With DFT (r2SCAN), we obtain for La3LiGeS7 (#173) a calculated minimum direct band gap of 2.54 eV. Measurements on it find a band gap of 3.02 eV (hexagonal). Calculations on SrBaLi2Sb2 (#164) with DFT (PBEsol) (remark: without LO-TO splitting) yield a highest-frequency Γ mode without LO–TO splitting of 351 cm⁻¹. Calculations on RuSrTeO6 (#149) with SevenNet-l3i5 (machine-learned potential) yield an E_form of -1.52 eV atom⁻¹. With DFT (r2SCAN), we obtain for GaSc3O6 (#36) an average vibrational frequency of the scandium atoms of 277 cm⁻¹, an average vibrational frequency of the gallium atoms of 253 cm⁻¹ and an average vibrational frequency of the oxygen atoms of 448 cm⁻¹. Calculations on Cu2Cs2Cl2IBr (#38) (+3% uniaxial deformation along [001]) with PET-MAD-S 1.6 (machine-learned potential) yield a lowest optical phonon frequency at Γ (imaginary shown as negative) of 37.37 cm⁻¹. With hybrid DFT (HSE06), we obtain for CeK2CsF6 (#146) a calculated band gap E_g of 3.80 eV. Calculations on ordered SrMg0.5Zn2.5 (#63) with DFT (r2SCAN) yield a DOS at E_F of 0.58 per eV per atom. Calculations on TiAl2Cu2 (R-3m) with LDA (VWN) (remark: doubtful: it includes the strain energy of another functional's geometry) yield an excess enthalpy over a mechanical mixture of I4/m TiCu4 and I4/m TiAl4 of -21.47 meV per atom.